DFT results

Bi(SO$_3$)F (P2$_1$/m), mobile electrons
functional: r2SCAN with spin–orbit coupling
peak τ-scaled power factor σS²/τ at 300 K: 8.4 ×10¹⁰ W/(m K² s)
peak τ-scaled power factor σS²/τ at 600 K: 24 ×10¹⁰ W/(m K² s)
peak τ-scaled power factor σS²/τ at 900 K: 40 ×10¹⁰ W/(m K² s)

Rb$_2$UO$_2$Cl$_4$·2H$_2$O (P$\bar{1}$), mobile electrons
functional: HSE06 with spin–orbit coupling
remark: The electrons are so heavy that they may hop rather than move in bands, which the calculation assumes
peak τ-scaled power factor σS²/τ at 300 K: 0.40 ×10¹⁰ W/(m K² s)
peak τ-scaled power factor σS²/τ at 600 K: 0.21 ×10¹⁰ W/(m K² s)
peak τ-scaled power factor σS²/τ at 900 K: 0.14 ×10¹⁰ W/(m K² s)

GeSi$_2$O$_6$ (C2/c), mobile electrons
functional: r2SCAN with spin–orbit coupling
peak τ-scaled power factor σS²/τ at 300 K: 3.1 ×10¹⁰ W/(m K² s)
peak τ-scaled power factor σS²/τ at 600 K: 8.6 ×10¹⁰ W/(m K² s)
peak τ-scaled power factor σS²/τ at 900 K: 15 ×10¹⁰ W/(m K² s)

Sc$_2$TeO$_6$ (P321), mobile electrons
functional: r2SCAN with spin–orbit coupling
peak τ-scaled power factor σS²/τ at 300 K: 4.1 ×10¹⁰ W/(m K² s)
peak τ-scaled power factor σS²/τ at 600 K: 11 ×10¹⁰ W/(m K² s)
peak τ-scaled power factor σS²/τ at 900 K: 20 ×10¹⁰ W/(m K² s)

α-quartz SiO2 (P3221), electrons
functional: HSE06 with spin–orbit coupling
peak τ-scaled power factor σS²/τ at 300 K: 3.0 ×10¹⁰ W/(m K² s)
peak τ-scaled power factor σS²/τ at 600 K: 8.2 ×10¹⁰ W/(m K² s)
peak τ-scaled power factor σS²/τ at 900 K: 15 ×10¹⁰ W/(m K² s)

Sr$_2$PtTiO$_6$ (I4/m), mobile electrons
functional: HSE06 with spin–orbit coupling
maximum S²σ/τ at 300 K for abs(S) ≥ 100 μV/K: 15 ×10¹⁰ W/(m K² s)

Ni2W(CN)8 (I4/mcm), positive charge carriers (holes)
functional: r2SCAN with spin–orbit coupling
remark: The undoped crystal's own electrons and holes change the coefficient by 10 μV/K or more up to 10¹⁸ per cm³ at 900 K, and the second set's often at heavier doping and lower temperature too. Those values hang on the gap, and on giving electrons and holes the same relaxation time. r2SCAN usually makes a gap too narrow
peak τ-scaled power factor σS²/τ at 300 K: 4.2 ×10¹⁰ W/(m K² s)

TiNb2O7 (Cm), holes
functional: r2SCAN with spin–orbit coupling
remark: The holes are so heavy that they may hop rather than move in bands, which the calculation assumes
peak τ-scaled power factor σS²/τ at 300 K: 3.3 ×10¹⁰ W/(m K² s)
peak τ-scaled power factor σS²/τ at 600 K: 4.1 ×10¹⁰ W/(m K² s)
peak τ-scaled power factor σS²/τ at 900 K: 4.9 ×10¹⁰ W/(m K² s)

AgCuIn2Te4 (I-42m), electrons
functional: r2SCAN with spin–orbit coupling
remark: The undoped crystal's own electrons and holes change the coefficient by 10 μV/K or more up to 10¹⁹ per cm³ at 600 K and up to 10¹⁹ at 900 K, and the second set's often at heavier doping and lower temperature too. Those values hang on the gap, and on giving electrons and holes the same relaxation time. r2SCAN usually makes a gap too narrow. HSE06 gives these bands a gap of 0.52 eV
peak τ-scaled power factor σS²/τ at 300 K: 3.6 ×10¹⁰ W/(m K² s)
peak τ-scaled power factor σS²/τ at 600 K: 12 ×10¹⁰ W/(m K² s)
peak τ-scaled power factor σS²/τ at 900 K: 24 ×10¹⁰ W/(m K² s)

Mg$_2$SiO$_4$ (P$\bar{3}$m1), mobile electrons
functional: HSE06 with spin–orbit coupling
peak τ-scaled power factor σS²/τ at 300 K: 2.7 ×10¹⁰ W/(m K² s)
peak τ-scaled power factor σS²/τ at 600 K: 7.5 ×10¹⁰ W/(m K² s)
peak τ-scaled power factor σS²/τ at 900 K: 14 ×10¹⁰ W/(m K² s)

La$_3$SbS$_6$ (Cmc2$_1$), holes
functional: HSE06 with spin–orbit coupling
peak τ-scaled power factor σS²/τ at 300 K: 9.0 ×10¹⁰ W/(m K² s)
peak τ-scaled power factor σS²/τ at 600 K: 11 ×10¹⁰ W/(m K² s)
peak τ-scaled power factor σS²/τ at 900 K: 12 ×10¹⁰ W/(m K² s)

Al$_5$P$_3$S$_3$ (Pmm2), holes
functional: HSE06 with spin–orbit coupling
peak τ-scaled power factor σS²/τ at 300 K: 12 ×10¹⁰ W/(m K² s)
peak τ-scaled power factor σS²/τ at 600 K: 21 ×10¹⁰ W/(m K² s)
peak τ-scaled power factor σS²/τ at 900 K: 27 ×10¹⁰ W/(m K² s)